{"formula": "PdAu8Zn2", "sg": "C2/m", "xc": "r²SCAN", "real part of the relative permittivity at 633 nm": -11, "dielectric loss factor ε″ at 633 nm wavelength": 9.2}